Task: estimate the r2SCAN result for the 237Np Mössbauer spectrum of Ba2NpI8 (space group C2/m).
Answer: isomer shift against NpAl2 (Np) 3 mm/s

Q: What does r2SCAN+rVV10 give for F-43m ZnSe(110) on P63/mmc AgCoO2(10-10)?
A: The work of separation is 0.789 J/m², the shortest distance across is 1.98 Å and the interface dipole is 0.00767 eV.